{"formula": "Ge1 In1 P1", "sg": "P6_3mc", "xc": "DFT (PBEsol)", "unit cell volume [Å³]": 125.4, "number of formula units Z": 2}
{"formula": "intermetallic TaAgCu4", "sg": "F-43m", "xc": "MS1", "unit cell volume (24 atoms) [Å³]": 310.4, "volume per atom [Å³]": 12.93}
{"formula": "C16H8Br8GaS4Se8", "sg": "C2/c", "xc": "rVV10", "unit cell volume [Å³]": 3358, "number of formula units Z": 4}
{"formula": "CsRbHgTe (cesium rubidium mercury telluride)", "sg": "F-43m", "xc": "SevenNet-0+D3(BJ) (machine-learned potential)", "unit cell volume [Å³]": 639.7, "number of formula units Z": 4, "volume per atom [Å³]": 39.98}